DFT results

We ran r2SCAN+rVV10 on Ba6S4Sb (space group Cmcm) and found that its electrons per atom (filled shells, Ba 5p) is 6.0, its band centre from the Fermi level (filled shells, Ba 5p) is -14.28 eV, its electrons per atom (filled shells, Sb 5s) is 1.8, its band centre from the Fermi level (filled shells, Sb 5s) is -8.54 eV, its electrons per atom (filled shells, Sb 5p) is 4.9 and its band centre from the Fermi level (filled shells, Sb 5p) is -1.75 eV.